Simulation summary

Calculations on positive charge carriers (holes) in CaLaGaO₄ in Pnma, orthorhombic with HSE06 with spin–orbit coupling (remark: The holes are so heavy that they may hop rather than move in bands, which the calculation assumes) yield a thermopower at 900 K for a doping level of 1e+18 cm⁻³ of 838 uV/K, a thermopower at 900 K for a doping level of 1e+19 cm⁻³ of 639 uV/K, a thermopower at 900 K for a doping level of 1e+20 cm⁻³ of 441 uV/K and a thermopower at 900 K for a doping level of 1e+21 cm⁻³ of 243 uV/K. With r²SCAN with spin–orbit coupling, we obtain for electrons in the conduction band of BaCdGe in P6₃/mmc, hexagonal (remark: The undoped crystal's own electrons and holes change the coefficient by 10 μV/K or more up to 10²⁰ per cm³ at 300 K, up to 10²¹ at 600 K and up to 10²¹ at 900 K, and the second set's often at heavier doping and lower temperature too. Those values hang on the overlap, and on giving electrons and holes the same relaxation time. r2SCAN can close a real gap. HSE06 gives these bands no gap) a thermopower at 900 K for a doping level of 1e+20 cm⁻³ of -19 uV/K and a thermopower at 900 K for a doping level of 1e+21 cm⁻³ of -88 uV/K.